Computed values

r²SCAN+U, at the excited state's structure run on La12OCl34 (space group Pm), site: La5 finished: energy depth of the 5d state of trivalent cerium below the conduction-band edge = 1.00 eV